With r2SCAN, we obtain for Ag$_8$Ba$_3$Pt$_7$ (P-62m) a cell volume V (Z = 1) of 372.2 Å³ and a volume per atom of 20.68 Å³.

With r2SCAN+rVV10, we obtain for wurtzite magnesium telluride a unit cell volume of 133.6 Å³ and a number of atoms in the cell of 4.